Calculated properties

r2SCAN run on PrCo2B2 in I4/mmm, no. 139 finished: superconducting critical temperature T_c at μ* = 0.10 without 4f magnetic moments = 0.15 K, superconducting critical temperature T_c at μ* = 0.16 without 4f magnetic moments = 0.00 K
r2SCAN run on Tm3Ni6Ga2 in Im-3m finished: superconducting critical temperature T_c at μ* = 0.10 without 4f magnetic moments = 0.41 K, superconducting critical temperature T_c at μ* = 0.16 without 4f magnetic moments = 0.00 K
r2SCAN run on NdPdGa in Pnma finished: superconducting critical temperature T_c at μ* = 0.10 without 4f magnetic moments = 2.8 K, superconducting critical temperature T_c at μ* = 0.16 without 4f magnetic moments = 1.3 K